{"formula": "R-3m NaLuS2(10-14) covered by Fm-3m CaF2(110), lattice match 2", "xc": "r2SCAN+rVV10 with HSE06 band edges", "valence offset (film less substrate) [eV]": -4.50, "conduction offset (film less substrate) [eV]": 1.74}
{"formula": "Imma SiB3(110) covered by P4mm BaTiO3(110)", "xc": "r2SCAN+rVV10 with HSE06 band edges", "valence offset (film less substrate) [eV]": -3.01, "conduction offset (film less substrate) [eV]": -1.92}
{"formula": "Fm-3m HgF2(100) covered by Fm-3m MgSe(100)", "xc": "r2SCAN+rVV10 with HSE06 band edges", "valence offset (film less substrate) [eV]": 1.25, "conduction offset (film less substrate) [eV]": 1.30}
{"formula": "C2/c Y2MoO6(010) on C2/c BiVO4(010)", "xc": "r2SCAN+rVV10 with HSE06 band edges", "valence offset (film less substrate) [eV]": -0.290, "conduction offset (film less substrate) [eV]": -0.0974}
{"formula": "I-42d CuGaSe2(103) covered by P63/mmc MgMoN2(10-10), lattice match 2", "xc": "r2SCAN+rVV10 with HSE06 band edges", "valence offset (film less substrate) [eV]": 0.704, "conduction offset (film less substrate) [eV]": 0.619}
{"formula": "Cmcm CaSO4(100) covered by R-3m KPrO2(0001)", "xc": "r2SCAN+rVV10 with HSE06 band edges", "remark": "4f levels left out", "valence offset (film less substrate) [eV]": 6.42, "conduction offset (film less substrate) [eV]": 3.22}
{"formula": "R-3 CaPdF6(01-12) on R-3m Sr3V2O8(0001)", "xc": "r2SCAN+rVV10 with HSE06 band edges", "valence offset (film less substrate) [eV]": -2.69, "conduction offset (film less substrate) [eV]": -3.49}
{"formula": "F-43m BAs(100) covered by Pnma PbBr2(100)", "xc": "r2SCAN+rVV10 with HSE06 band edges", "valence offset (film less substrate) [eV]": -2.19}
{"formula": "F-43m AlAs(110) on I-42d CuInSe2(110)", "xc": "r2SCAN+rVV10 with HSE06 band edges", "valence offset (film less substrate) [eV]": -0.28}
{"formula": "Fd-3m ZnRh2O4(100) covered by I-4 Cu2ZnGeTe4(001)", "xc": "r2SCAN+rVV10 with HSE06 band edges", "valence offset (film less substrate) [eV]": 1.09, "conduction offset (film less substrate) [eV]": -1.46}
{"formula": "P-3m1 La2O3(0001) covered by Fm-3m K2PtCl6(111)", "xc": "r2SCAN+rVV10 with HSE06 band edges", "valence offset (film less substrate) [eV]": -1.51, "conduction offset (film less substrate) [eV]": -3.85}
{"formula": "Fd-3m Si(100) covered by I41/a BaWO4(001)", "xc": "r2SCAN+rVV10 with HSE06 band edges", "valence offset (film less substrate) [eV]": -4.52, "conduction offset (film less substrate) [eV]": 0.580}
{"formula": "R-3m NiBr2(0001) on R-3m Sb2Te3(0001)", "xc": "r2SCAN+rVV10 with HSE06 band edges", "valence offset (film less substrate) [eV]": -2.23, "conduction offset (film less substrate) [eV]": 0.839}
{"formula": "Pnma YCuS2(100) on Fm-3m CrN(100)", "xc": "r2SCAN+rVV10 with HSE06 band edges", "valence offset (film less substrate) [eV]": -0.30, "conduction offset (film less substrate) [eV]": 0.73}
{"formula": "F-43m InAs(100) on I-42d MgGeAs2(001)", "xc": "r2SCAN+rVV10 with dielectric-dependent hybrid r2SCAN band edges", "remark": "not checked against measurements", "valence offset (film less substrate) [eV]": 0.24, "conduction offset (film less substrate) [eV]": -1.16}
{"formula": "I-42d CuAlTe2(103) covered by I-42d AgGaSe2(103)", "xc": "r2SCAN+rVV10 with HSE06 band edges", "valence offset (film less substrate) [eV]": -0.569, "conduction offset (film less substrate) [eV]": -1.29}